Calculated properties

## LiMnN (Fddd, #70)
DFT (r2SCAN) results
cell volume: 480.5 Å³
number of atoms in the cell: 48